Computed values

DFT (r2SCAN) gives ZnGaSn (No. 107) a reflectance (450 nm) of 91 %, a reflectance (550 nm) of 90 %, a reflectance (633 nm) of 91 % and a reflectance (650 nm) of 91 %.
DFT (r2SCAN) gives Heusler ScCu2Ga a reflectance (450 nm) of 43 %, a reflectance (550 nm) of 47 %, a reflectance (633 nm) of 51 % and a reflectance (650 nm) of 52 %.
DFT (r2SCAN) predicts that MoRhIr6 (P-6m2) has a reflectance (450 nm) of 65 %, a reflectance (550 nm) of 65 %, a reflectance (633 nm) of 65 % and a reflectance (650 nm) of 64 %.
r²SCAN+rVV10 predicts that Y4IrTe2S (No. 10) has a reflectance (450 nm) of 35 %, a reflectance (550 nm) of 31 %, a reflectance (633 nm) of 26 % and a reflectance (650 nm) of 25 %.
DFT (r2SCAN) gives Y4NS3 (No. 139) a reflectance (450 nm) of 7 %, a reflectance (550 nm) of 55 %, a reflectance (633 nm) of 77 % and a reflectance (650 nm) of 79 %.
DFT (r2SCAN) predicts that TiRhAuZn (No. 99) has a reflectance (450 nm) of 49 %, a reflectance (550 nm) of 50 %, a reflectance (633 nm) of 56 % and a reflectance (650 nm) of 57 %.
DFT (r2SCAN) predicts that TiVMoGa (F-43m) has a reflectance (450 nm) of 58 %, a reflectance (550 nm) of 53 %, a reflectance (633 nm) of 54 % and a reflectance (650 nm) of 55 %.
DFT (r2SCAN) gives NiPd2Cu (No. 123) a reflectance (450 nm) of 59 %, a reflectance (550 nm) of 64 %, a reflectance (633 nm) of 68 % and a reflectance (650 nm) of 69 %.